First-principles data

PET-OMAD-S (machine-learned potential) run on AlGaSb₂ (P2₁/m, no. 11) finished: unit cell volume = 233.5 Å³, number of formula units Z = 2
DFT (LDA) run on CoSe₂Zn (P4̄m2, no. 115) finished: unit cell volume = 72.13 Å³, number of formula units Z = 1, volume per atom = 18.03 Å³
DFT-HSE06 run on BiNa₃Sb₂Sr₃ (P6̄2m, no. 189) finished: unit cell volume = 291.5 Å³, number of atoms in the cell = 9
DFT-PBEsol run on AlCu₂Zn (P3m1, no. 156) finished: unit cell volume (Z = 2) = 107.5 Å³, volume per atom = 13.44 Å³